Computed values

When HfCdAs2 (R-3m) is calculated with DFT-r2SCAN, the unit cell volume (hexagonal axes, 12 atoms) is 261.3 Å³.

We ran SCAN+rVV10 on 2H-AlAuO2 (P63/mmc) and found that its unit-cell volume (Z = 2) is 87.61 Å³.

We ran PET-OMat-S (machine-learned potential) on Hg2SSe (R3m) and found that its conventional cell volume (hexagonal axes, 12 atoms) is 346.4 Å³.

We ran DFT-r2SCAN on Zn5Se4S (R3m) and found that its cell volume V (hexagonal axes) is 663.0 Å³ and its number of atoms in the cell is 30.